crystal	symmetry	case	theory	result
TiAgAl2	P4/mmm	-	PW91	density of states within about 0.2 eV of the Fermi level 0.495 states/eV per atom; mean Fermi velocity 4.526 10⁵ m/s
WTeBr4	Cc	-	r2SCAN+rVV10	volume 31.6 Å³ per atom
rutile tin dioxide	P4_2/mnm	-3% biaxial strain in the (001) plane, other dimensions held	MACE-MPA-0+D3(BJ) (machine-learned potential)	lowest optical phonon at the zone centre (negative if imaginary) -48.43 cm⁻¹
γ-vanadium dihydride	-	-0.5% biaxial strain in the (001) plane	DFT (PBEsol)	density of states within about 0.2 eV of the Fermi level 0.449 states/eV per atom; mean Fermi velocity 3.576 10⁵ m/s; Drude plasma energy (mean over directions) 5.194 eV; Drude plasma energy (in the basal plane) 5.161 eV; Drude plasma energy (along c) 5.258 eV; resistivity times mean free path, ρλ (mean over directions) 7.031 10⁻¹⁶ Ω m²
BiSbI4Cl2	C2/m	-	r2SCAN+D4	density-of-states mass of the electrons 1.35 mₑ; electrons' least distance to the next band, among the states near their edge 1.18 eV; electron mass in the lightest direction 0.13 mₑ; electron mass in the heaviest direction 14.91 mₑ; electrons' distance to the next band at their edge 1.28 eV; density-of-states mass of the holes 2.13 mₑ
NiPtCu2	I4/mmm	-	DFT (PBEsol)	lowest optical phonon at the zone centre (negative if imaginary) 144.9 cm⁻¹; resistivity from phonons at 300 K (in the basal plane) 6.519 μΩ cm; resistivity from phonons at 300 K (along c) 7.572 μΩ cm; electron-phonon coupling constant λ 0.223; electrons' mean free path at 300 K 12.79 nm
nickeline (nickel arsenide)	-	+1.5% uniaxial strain along [0001]	DFT (PBEsol)	lowest optical phonon at the zone centre (negative if imaginary) 121.2 cm⁻¹
Tl2Se3(PF6)2	P-1	-	r2SCAN+rVV10	volume 17.6 Å³ per atom
Li8HfO6	R-3	at 2.5 GPa	r2SCAN meta-GGA	hole mass (harmonic mean over directions) 1.331 m_e
rock-salt SrTe	Fm-3m	-	DFT (PBE)	volume 38.2 Å³ per atom
AlBN2	P-4m2	+1% biaxial strain in the (110) plane	PBEsol on HSE06 bands+SOC	electron mobility at 300 K (mean over directions) 617.5 cm²/(V s); electron mobility at 300 K (in the strained plane, on average) 572.8 cm²/(V s); electron mobility at 300 K (normal to the strained plane) 707.0 cm²/(V s); hole mobility at 300 K (mean over directions) 105.3 cm²/(V s); hole mobility at 300 K (in the strained plane, on average) 92.63 cm²/(V s); hole mobility at 300 K (normal to the strained plane) 130.8 cm²/(V s)
K2MgI4	I4/mmm	-	r2SCAN meta-GGA	volume 42.1 Å³ per atom